| crystal | symmetry | method | r²SCAN energy gap with spin-orbit interaction [eV] |
|---|---|---|---|
| K2P2S6 | Immm | r2SCAN + spin-orbit coupling | 1.91 |
| In₂ZrBr₆ | P4/mnc | r2SCAN + spin-orbit coupling | 2.32 |
| La3BiO7 | Cmcm | r2SCAN + spin-orbit coupling | 1.86 |
| CsH2SI | Pmma | r2SCAN + spin-orbit coupling | 4.04 |
| C₉H₇AgN₂ | P2₁ | r2SCAN + spin-orbit coupling | 3.10 |
| RaGa2Sb2O7 | R32 | r2SCAN + spin-orbit coupling | 3.71 |
| RbLuSe₂ | R-3m | r2SCAN + spin-orbit coupling | 2.14 |